Simulation summary

tetragonal GdRuPO (P4/nmm) was studied in r²SCAN, where its depth of absorption at 30.4 nm by TDDFT equals 15.8 nm, its depth of absorption at 58.4 nm by TDDFT equals 11.4 nm, its reflectance at 30.4 nm by TDDFT equals 1.62 % and its reflectance at 58.4 nm by TDDFT equals 6.41 %.
triclinic AgPbH2Cl8 (P-1) was studied in r2SCAN+rVV10, where its sizes of spin moments (with spin-orbit coupling, Ag) equals 0.38 μB.
Dy 3d core electrons in tetragonal Dy3Ga2 (I4/mcm) (reference: dysprosium, in space group 194) was studied in r²SCAN, where its binding energy shift equals 0.19 eV, its initial state part of the shift equals 0.01 eV and its screening part of the shift equals 0.18 eV.
orthorhombic SrCa2Au (Pnma) was studied in r²SCAN, where its hydrostatic bulk modulus equals 18.9 GPa.
orthorhombic NbW2TiC4 (Cmm2) was studied in r2SCAN+SOC, where its energy of formation equals -0.18 eV/atom.
A substitutional Ga impurity at the Al site (Ga_Al) (9-fold site) in orthorhombic PdAl3 (Pnma) (site fraction 1/24) was studied in r²SCAN, where its substitution energy equals 0.18 eV.
TiPt12Sn3 (P4/mmm) was studied in r²SCAN, where its absorption of a small sphere in water (400 to 700 nm) equals 8.7 μm²/μm³ and its absorption of a small sphere in water (700 to 1350 nm) equals 2.3 μm²/μm³.
tetragonal MnNi5Zn2 (I4/mmm) was studied in r²SCAN, where its net moment equals 0.00 μB/atom.
hexagonal RaSnO3 (P63/mmc) was studied in r²SCAN, where its energy of formation equals -2.36 eV/atom.
Within r²SCAN, tetragonal SrPbN2 (I-42d) is found to have a lowest optical phonon at the zone centre (negative if imaginary) of 99.28 cm⁻¹.
Ni9Si2Sb (P4/mmm) was studied in r²SCAN, where its bulk modulus equals 219 GPa.
Within r2SCAN+rVV10, triclinic C20H26O16Zn2 (001) (P-1) (2 H termination above O, from the bulk band edges) is found to have a surface ionization energy of 6.10 eV.
hexagonal MgInSiN3 (P61) was studied in r²SCAN, where its energy of formation equals -0.86 eV/atom.
Within r²SCAN, triclinic Ba6Ga2O3N4 (P-1) is found to have a net moment of 0.00 μB/atom.
Pnma TaVO5(010) on Fm-3m SrF2(111) was studied in r2SCAN+rVV10, where its work of separation equals 0.97 J/m², its shortest distance across equals 1.97 Å and its interface dipole equals 1.80 eV.
Within r²SCAN, hexagonal Gd3RhAl3Ge2 (P-62m) is found to have a net moment of 2.41 μB/atom.
MgScCu (I4mm) was studied in optPBE-vdW, where its energy of formation equals -0.15 eV/atom.
2H-vanadium(IV) sulfide was studied in r2SCAN + SOC, where its magnetic anisotropy constant equals -0.40 MJ/m³ and its magnetic anisotropy energy equals -0.13 meV per magnetic atom.
rhombohedral YZn2FeTi2(PO4)6 (R3) was studied in r2SCAN+U, where its shear modulus equals 39 GPa and its Young's modulus equals 106 GPa.
Ba6Pt2S (R-3) was studied in r²SCAN, where its states at the Fermi level per eV per atom of its element (Ba 5d) equals 0.77, its states at the Fermi level per eV per atom of its element (Pt 5d) equals 0.058 and its states at the Fermi level per eV per atom of its element (S 3p) equals 0.15.
Fm-3m Pd(100) on C2/m Al2O3(100), fit 2 was studied in r2SCAN+rVV10 (remark: this method failed a lab check: work of separation), where its work of separation equals 0.886 J/m².
monoclinic TlAgPuCl5 (C2/c) was studied in r2SCAN+U, where its electrons per atom (filled shells, Tl 6s) equals 2.0, its band centre from the valence band top (filled shells, Tl 6s) equals -3.88 eV, its electrons per atom (filled shells, Tl 6p) equals 0.6, its electrons per atom (filled shells, Ag 4d) equals 9.9, its band centre from the valence band top (filled shells, Ag 4d) equals -2.10 eV and its electrons per atom (filled shells, Pu 6d) equals 1.7.
monoclinic Li2NpPuS4 (P2/m) was studied in r2SCAN shifted to the HSE06 gap, where its theoretical onset above band gap equals 0.16 eV, its onset of direct absorption at 10 per μm equals 1.54 eV, its direct absorption at 589 nm equals 17 per μm and its efficiency of an ideal solar cell 0.5 μm thick by direct absorption equals 27.8 %.
Zn3Al2S5Se (R3) was studied in r²SCAN, where its mean electron mass equals 0.23 m_e.